DFT results

r²SCAN predicts that CaNiSi3 in Cmmm has an energy above hull of 12 meV/atom, a cohesive energy of 4.64 eV/atom, a states at Fermi level of 0.28 per eV per atom, an unenhanced Sommerfeld coefficient of 3.30 mJ/(mol K²) and a density of 3.65 g/cm³.